According to HSE06, V6O13 (space group C2, #5) has a cell volume V (38 atoms) of 434.7 Å³. At the r2SCAN+rVV10 level, HfGe4Bi5 (space group Pm, #6) shows a cell volume V (Z = 8) of 2223 Å³. According to r2SCAN, Fe2Co7Ni (space group C2/m, #12) has a cell volume V (20 atoms) of 220.0 Å³. At the PBEsol level, wurtzite CdSe (space group P63mc) shows a cell volume V (Z = 2) of 113.0 Å³. According to PET-OMat-S (machine-learned potential), Hf6CoPd2 (space group Amm2, #38) has a cell volume V (18 atoms) of 345.4 Å³. At the r2SCAN+rVV10 level, TlNiCoSe2 (space group I-4m2, #119) shows a cell volume V (Z = 2) of 199.5 Å³. According to r2SCAN, CaMg2Co (space group Cmcm) has a cell volume V (16 atoms) of 343.2 Å³ and a volume per atom of 21.45 Å³. According to r2SCAN, Ag2ThAu2Se4 (space group C2/m, #12) has a cell volume V (18 atoms) of 412.4 Å³. At the WC level, WGaBr6 (space group F-43m, #216) shows a cell volume V of 992.4 Å³ and a number of atoms in the cell of 32. At the r2SCAN level, NaLi2Cu3As2 (space group R-3m, #166) shows a cell volume V (hexagonal axes) of 409.4 Å³, a number of atoms in the cell of 24 and a volume per atom of 17.06 Å³. At the rev-vdW-DF2 level, MoPdGe (space group P4/nmm, #129) shows a cell volume V of 97.60 Å³, a number of formula units Z of 2 and a volume per atom of 16.27 Å³. At the HSE06 level, Ag5PO4Te (space group P4/nmm) shows a cell volume V of 371.3 Å³ and a number of formula units Z of 2. According to PET-OMAD-S (machine-learned potential), GeIn2S2Te2 (space group I-4m2, #119) has a cell volume V of 361.7 Å³ and a number of formula units Z of 2. According to MACE-MPA-0 (machine-learned potential), Y2AlGaO6 (space group R3, #146) has a cell volume V (hexagonal axes) of 330.0 Å³, a number of formula units Z of 3 and a volume per atom of 11.00 Å³. According to r2SCAN, schafarzikite-type ZnSb2O4 has a cell volume V (28 atoms) of 435.7 Å³. According to LDA, CsRbAs2H2 (space group Cm) has a cell volume V of 292.8 Å³ and a number of formula units Z of 2. According to PBE, ordered In0.75Al0.25Sb0.5As0.5 (space group R3m, #160) has a cell volume V (hexagonal axes, 24 atoms) of 751.5 Å³ and a volume per atom of 31.31 Å³. At the r2SCAN level, Zr2Sn (space group I4/mmm) shows a cell volume V of 135.0 Å³ and a number of atoms in the cell of 6. According to optPBE-vdW, CaAuAs (space group Cmcm, #63) has a cell volume V of 276.9 Å³ and a number of atoms in the cell of 12. At the r2SCAN level, Ti5Co6Al (space group Immm, #71) shows a cell volume V of 312.7 Å³ and a number of atoms in the cell of 24. According to LDA, InGaAs2 (space group P3m1) has a cell volume V of 99.58 Å³, a number of formula units Z of 1 and a volume per atom of 24.90 Å³. At the PBE level, CdUO4 (space group Cmmm, #65) shows a cell volume V of 176.9 Å³, a number of atoms in the cell of 12 and a volume per atom of 14.74 Å³. According to PET-OMAD-S (machine-learned potential), KCu3S2 (space group C2/m) has a cell volume V of 412.3 Å³ and a number of atoms in the cell of 24. At the PBEsol level, VTa2C2 (space group Immm) shows a cell volume V of 118.1 Å³ and a number of atoms in the cell of 10.